First-principles data

We ran HSE on the (10-10) surface plane of intermetallic YAuIn [P-62m, no. 189] (13.2 Å thick) and found that its calculated band gap is 0.00 eV.
When Cs5ScO4 [Pmmn] is calculated with r2SCAN+rVV10, the mean electron effective mass is 0.65 electron masses.
When F_{O} in ordered Ba0.5Sr0.5O [R-3m, no. 166] (Δμ at the growth limit of lowest defect ΔHf) is calculated with r2SCAN with HSE06 band edges (remark: further charges may be stable), the formation energy with Fermi level in mid gap is -1.29 eV.
When Cu4O9P2 [P-1, no. 2] is calculated with HSE, the calculated band gap is 3.84 eV.
When intermetallic ScFeRh4Ga2 [P4/mmm, no. 123] is calculated with r²SCAN, the resistivity times mean free path along worst axis is 70.5 ×10⁻¹⁶ Ω m².
We ran GGA-PBEsol on MgO4S2V2 [C2/m, no. 12] and found that its bulk modulus is 50 GPa.
When C2Cu5S [I4/mmm, no. 139] is calculated with r²SCAN, the formation energy is 0.36 eV per atom.
We ran r2SCAN with HSE06 band edges on Zr_{i} in barium zirconate [I4/mcm, no. 140] (Δμ at the growth limit of lowest defect ΔHf) (remark: further charges may be stable) and found that its formation energy with Fermi level at valence band top (charge +4) is -8.51 eV, its formation energy with Fermi level at valence band top (charge +3) is -4.96 eV, its formation energy with Fermi level at valence band top (charge 0) is 7.15 eV and its formation energy with Fermi level at valence band top (charge -1) is 11.38 eV.